Computed values

tetragonal GdIr₂NbSb₂ [I-42d] / DFT-r2SCAN / magnetic moment: 0.00 μB per formula unit
Cs2Tl3VO4 [Ibam] / DFT-r2SCAN / magnetic moment: 0.00 μB per formula unit
orthorhombic CrMnO₆Se [P2₁2₁2] / r2SCAN+U+rVV10 / magnetic moment: 0.00 μB per formula unit
trigonal AlGdSi₂ [P-3m1] / DFT-r2SCAN / magnetic moment: 0.00 μB per formula unit
tetragonal CoRh₂Sb [I4/mmm] / WC / magnetic moment: 2.06 μB per formula unit
cubic Ir₂Mo₃O₁₂ [P2₁3] / r2SCAN+U / magnetic moment: 0.00 μB per formula unit
CsCoBr3 [P63/mmc] / DFT-PBEsol (remark: other calculations of this phase find no net moment) / magnetic moment: 2.99 μB per formula unit
K3PuP2S8 [P21/c] / r2SCAN+rVV10 / magnetic moment: 0.00 μB per formula unit
tetragonal Ba₂Br₂Cu₄O₅ [I4/m] / r2SCAN+rVV10 / magnetic moment: 0.00 μB per formula unit
tetragonal AsPbTaV₄W₁₇ [I4mm] / DFT-r2SCAN / magnetic moment: 0.00 μB per formula unit
tetragonal Br₂KOV [P4/mmm] / r2SCAN+rVV10 (remark: the magnetic order is undecided) / magnetic moment: 2.0 μB per formula unit
tetragonal AsIrSr [P4/nmm] / r2SCAN+rVV10 / magnetic moment: 0.00 μB per formula unit
orthorhombic AsNbRh [Pnma] / DFT-r2SCAN / magnetic moment: 0.00 μB per formula unit
monoclinic CuMgMo₂O₈ [P2] / DFT-PBEsol (remark: another spin order may be lower) / magnetic moment: 1.00 μB per formula unit
Pr3Ru2O8 [P4/mmm] / DFT-r2SCAN (remark: 4f moments left out) / magnetic moment: 0.00 μB per formula unit
orthorhombic Ca₂LiMn₂P₃ [Cmcm] / DFT-r2SCAN / magnetic moment: 0.00 μB per formula unit
trigonal Se₂V [P-3m1] / PBE+D3(BJ) (remark: not the ground state) / magnetic moment: 0.44 μB per formula unit
trigonal BrSbTe [P3m1] / r2SCAN+rVV10 / magnetic moment: 0.00 μB per formula unit
triclinic Ca₈Cu₇F₃₂Pb [P1] / r2SCAN+U (remark: the magnetic order is undecided) / magnetic moment: 3.00 μB per formula unit
orthorhombic CoNiPtRh [Pmmm] / DFT (LDA) (remark: another spin order may be lower) / magnetic moment: 3.41 μB per formula unit
Sr5Al2Bi [I4/mcm] / DFT-r2SCAN / magnetic moment: 2.27 μB per formula unit
hexagonal AsMn [P6₃/mmc] / DFT-r2SCAN / magnetic moment: 3.95 μB per formula unit
tetragonal O₄PbSn [I-4] / DFT-r2SCAN / magnetic moment: 0.00 μB per formula unit
hexagonal BaBiPt [P-6m2] / r2SCAN+rVV10 / magnetic moment: 0.00 μB per formula unit